First-principles data

formula; space group; method; remark; net moment per formula unit [μB]
CaCdS2; R-3m; DFT-HSE06; -; 0.00
Co₂FeMn; Fm-3m, No. 225; DFT-r2SCAN; -; 9.09
Pb₂BaI₃Cl₃; P-6, No. 174; HSE06+D3; -; 0.00
Hf4CN3; P-3m1; DFT-r2SCAN; -; 0.00
Ba₅Ge₃H; I4/mcm, No. 140; r2SCAN+rVV10; -; 0.00
ZnSO₄·H₂O; C2/c, No. 15; DFT-r2SCAN; -; 0.00
RbK3VO4; P-1; DFT-r2SCAN; another spin order may be lower; 1.00
Pb₂FeMnY₂; P-4m2, No. 115; DFT-r2SCAN; another spin order may be lower; 6.55